Calculated properties

MoO3 (P21) / r2SCAN+rVV10 / net magnetization: 0.00 μB per atom
orthorhombic Y2ScTc2Si3 (Cmcm, no. 63) / r2SCAN / net magnetization: 0.00 μB per atom
orthorhombic NaBaSb (Pnma, no. 62) / r2SCAN+rVV10 / net magnetization: 0.00 μB per atom
LiZnSb (F-43m) / HSE06+D3 / net magnetization: 0.00 μB per atom
SrCaSi (Pnma) / r2SCAN / net magnetization: 0.00 μB per atom
triclinic Sc2Ta4O2Se11 (P-1, no. 2) / PBEsol / net magnetization: 0.00 μB per atom
L12 Mg3In / r2SCAN / net magnetization: 0.00 μB per atom
orthorhombic CuBeAl (Imma, no. 74) / r2SCAN / net magnetization: 0.00 μB per atom
monoclinic Cs2GeOSe2 (C2/m, no. 12) / r2SCAN+rVV10 / net magnetization: 0.00 μB per atom
cubic HfRu3C (Pm-3m, no. 221) / PBEsol / net magnetization: 0.00 μB per atom
monoclinic La2C2Sb (C2/m, no. 12) / r2SCAN / net magnetization: 0.00 μB per atom
monoclinic TlAgF6 (C2, no. 5) / r2SCAN / net magnetization: 0.00 μB per atom
tetragonal NaCu2TaSe4 (P-42m, no. 111) / r2SCAN+rVV10 / net magnetization: 0.00 μB per atom
Ti2SiSb (P63/mmc) / r2SCAN / net magnetization: 0.00 μB per atom
B3O4F (Pnma) / r2SCAN / net magnetization: 0.00 μB per atom
YbAl2Si2 (P-3m1) / r2SCAN / net magnetization: 0.00 μB per atom
orthorhombic Li5V3O8 (F222, no. 22) / r2SCAN+rVV10 / net magnetization: 0.12 μB per atom
hexagonal KCd(CO3)F (P-6m2, no. 187) / r2SCAN / net magnetization: 0.00 μB per atom
trigonal Ca2Tl8N (P-3m1, no. 164) / r2SCAN+rVV10 / net magnetization: 0.00 μB per atom
hexagonal Cu2Al (P-62m, no. 189) / r2SCAN / net magnetization: 0.00 μB per atom
triclinic SCl8 (P1, no. 1) / rev-vdW-DF2 / net magnetization: 0.00 μB per atom
monoclinic SrCo2O4 (P2_1/m, no. 11) / r2SCAN+U / net magnetization: 0.00 μB per atom
V2AlC MAX phase / r2SCAN+rVV10 / net magnetization: 0.00 μB per atom
tetragonal Pd4PtZnSe (P4/mmm, no. 123) / r2SCAN / net magnetization: 0.00 μB per atom